Task: estimate the a learned potential, harmonic, at constant volume, on a structure that the potential relaxed and DFT didn't result for CsCdP (space group P6_3/mmc, no. 194).
Answer: harmonic heat capacity at 298 K by a learned potential 71.4 J/(mol K)

Task: estimate the a learned potential, harmonic, at constant volume, on a structure that the potential relaxed and DFT didn't result for Sc6Rh30Ge19 (space group P-6, no. 174) (element: Sc).
Answer: harmonic heat capacity at 298 K by a learned potential 1282 J/(mol K)